First-principles data

| Formula | Space group | System | Theory | Volume change on inserting one B atom [Å3] | B-induced change in net cell magnetic moment (one atom added) [Bohr magnetons] |
|---|---|---|---|---|---|
| AlBa4Si3 | Pmm2, No. 25 | B interstitial defect | DFT (r2SCAN) | 25.4 | 0.37 |